Calculated properties

1. Sr2CaWO6 (P21/c): revPBE cell volume 290.8 Å³, number of atoms in the cell 20
2. CN₂Ta₆ (P312): DFT-PBEsol cell volume V 119.4 Å³, number of atoms in the cell 9
3. AlO₅ScSi (Pna2₁): DFT-r2SCAN unit-cell volume (Z = 4) 405.4 Å³, volume per atom 12.67 Å³
4. Ce2HfO6 (P-3m1): CHGNet 0.3.0+D3(BJ) (machine-learned potential) volume of the conventional unit cell 112.3 Å³, number of atoms in the cell 9
5. Cl₃PSc₂ (P4/mmm): DFT-PBE cell volume 137.6 Å³, number of atoms in the cell 6
6. K₃NaS₂ (P-4m2): GAM unit-cell volume 194.4 Å³, number of atoms in the cell 6
7. Hg₂S₃Se₃Zn₄ (P3m1): SOGGA unit cell volume (12 atoms) 270.6 Å³
8. As₂CaMg₄P₂Sr (Cm): DFT-PBEsol unit cell volume (20 atoms) 456.8 Å³
9. CoRuSi₂Zr (I-4m2): SevenNet-0 (machine-learned potential) cell volume 146.9 Å³, number of atoms in the cell 10
10. AgCdAlTe3 (Cm): DFT-PBEsol volume of the unit cell 376.5 Å³, number of formula units Z 2
11. O₆PbRuSrZr (I-4): DFT-PBEsol unit cell volume 258.3 Å³, number of formula units Z 2
12. Br₂Cl₄Cs₂LaNa (I4/mmm): DFT (LDA) conventional cell volume (Z = 2) 637.5 Å³
13. Br₂Cl₆Ru (P-1): r²SCAN+rVV10 volume of the unit cell 247.2 Å³, number of formula units Z 1
14. AsBi₂Cd₆Ti₁₅ (Fmmm): DFT-PBEsol unit cell volume 1679 Å³, number of atoms in the cell 96, volume per atom 17.49 Å³
15. molybdenum dioxydibromide (Cm): r²SCAN+rVV10 conventional cell volume (Z = 2) 237.7 Å³
16. Sc3Mn2IrSnGe2 (Amm2): DFT-PBEsol volume of the conventional unit cell (Z = 2) 305.8 Å³